First-principles data

r2SCAN+rVV10 gives the orthorhombic AlInN₂(100) [wurtzite (11-20)]/tetragonal CuGaS₂(101) interface a work of separation W_sep of 1.18 J/m^2, a minimum interfacial distance of 1.95 angstrom and an interface dipole of -0.425 eV.